With PBE0, we obtain for cubic calcium hexafluorozirconate (No. 225) a calculated smallest direct band-gap energy Eg,dir of 10.12 eV, a density ρ of 2.61 g/cm^3 and an energy relative to competing phases of -36 meV atom⁻¹.
Calculations on chromium germanium telluride (No. 148) with HSE yield a calculated smallest direct band-gap energy Eg,dir of 1.34 eV.
With HSE, we obtain for α-tin monosulfide (No. 62) a calculated smallest direct band-gap energy Eg,dir of 1.65 eV, a density ρ of 4.98 g/cm^3 and an energy relative to competing phases of -80 meV atom⁻¹. As measured, SnS (Pnma) has a smallest direct gap of 1.3 eV (orthorhombic, bulk) and a density of 5.197 g/cm³ (herzenbergite, calculated from cell, X-ray).
Calculations on Ge3Br2Cl4 (No. 2) with HSE yield a calculated smallest direct band-gap energy Eg,dir of 3.52 eV.
Calculations on LuTiNbO6 (No. 8) with HSE yield a calculated smallest direct band-gap energy Eg,dir of 5.14 eV and a density ρ of 6.02 g/cm^3.
Calculations on Li2HfO3 (C2/c) with HSE yield a calculated smallest direct band-gap energy Eg,dir of 6.10 eV.
With GGA-PBE, we obtain for Cs6Te2S (No. 71) a calculated smallest direct band-gap energy Eg,dir of 1.96 eV.
Calculations on potassium germyl (No. 160) with HSE yield a calculated smallest direct band-gap energy Eg,dir of 3.78 eV.
Calculations on CsNdZnO3 (No. 194) with r²SCAN (remark: 4f levels left out) yield a calculated smallest direct band-gap energy Eg,dir of 3.40 eV.
With r²SCAN, we obtain for α-lead tin fluoride (No. 129) a calculated smallest direct band-gap energy Eg,dir of 3.89 eV and a calculated band gap including spin-orbit coupling of 3.35 eV. In experiments on PbSnF4 (fluorite, Fm-3m), the band gap is 3.5 eV (quenched to room temperature).
Calculations on LaGaN2 (No. 122) with HSE yield a calculated smallest direct band-gap energy Eg,dir of 3.24 eV, a density ρ of 6.79 g/cm^3 and an energy relative to competing phases of 153 meV atom⁻¹.
With GGA-PBE, we obtain for KInPo2 (No. 140) a calculated smallest direct band-gap energy Eg,dir of 0.76 eV.
With HSE, we obtain for Li3CuS2 (No. 72) a calculated smallest direct band-gap energy Eg,dir of 3.07 eV.
With HSE, we obtain for 2H-LiNbS2 (P63/mmc) a calculated smallest direct band-gap energy Eg,dir of 1.95 eV.
Calculations on double perovskite lanthanum cobalt manganite (No. 14) with HSE yield a calculated smallest direct band-gap energy Eg,dir of 3.28 eV and a density ρ of 6.89 g/cm^3.
With HSE, we obtain for CaMoN2 (P63/mmc) a calculated smallest direct band-gap energy Eg,dir of 1.72 eV.